DFT (r2SCAN) predicts that ScNi2B2 (C2/c) has an orbital-resolved DOS at E_F for Sc 3d (eV⁻¹ per Sc atom) of 0.69, an orbital-resolved DOS at E_F for Ni 3d (eV⁻¹ per Ni atom) of 0.55 and an orbital-resolved DOS at E_F for B 2p (eV⁻¹ per B atom) of 0.33. DFT (r2SCAN) predicts that PdTiSi (No. 11) has an orbital-resolved DOS at E_F for Ti 3d (eV⁻¹ per Ti atom) of 0.83, an orbital-resolved DOS at E_F for Pd 4d (eV⁻¹ per Pd atom) of 0.13 and an orbital-resolved DOS at E_F for Si 3p (eV⁻¹ per Si atom) of 0.092.